film of ScS(100) on Cu(100) by r²SCAN+rVV10 -> work of separation 1.56 J m-2, smallest cross-interface atomic separation 2.86 Å, work function of the film minus that of the substrate -1.76 eV
film of Rb₂ZnCl₄(001) on cubic PbTiO₃(110) by r²SCAN+rVV10 -> work of separation 0.368 J m-2, smallest cross-interface atomic separation 2.71 Å, interfacial dipole -0.387 eV
Pnma IrGe(001) on P4/nmm WO3(001) by r²SCAN+rVV10 (remark: this method failed a lab check: work of separation) -> work of separation 0.814 J m-2
CaWO₄(001)–Pd(001) interface by r²SCAN+rVV10 (remark: this method failed a lab check: a work of adhesion's change between two substrates) -> work of separation 0.79 J m-2, min(W_sep, 2γ_metal) 0.79 J m-2, θc 128 degrees
film of ZnTe(111)B on GeSb₂Te₄(0001) by r²SCAN+rVV10 -> work of separation 0.37 J m-2, smallest cross-interface atomic separation 2.69 Å, interfacial dipole 1.33 eV
film of Sr₃Sn₂O₇(100) on ZnSe(100) by r²SCAN+rVV10 -> work of separation 1.02 J m-2, smallest cross-interface atomic separation 1.93 Å, interfacial dipole -2.53 eV
film of Ac(111) on NdHg(111) by r²SCAN+rVV10 -> work of separation 1.65 J m-2, smallest cross-interface atomic separation 3.13 Å, work function of the film minus that of the substrate -0.59 eV
film of CoPt(100) on La₃TaO₇(001) by r²SCAN+rVV10 (remark: this method failed a lab check: work of separation) -> work of separation 2.01 J m-2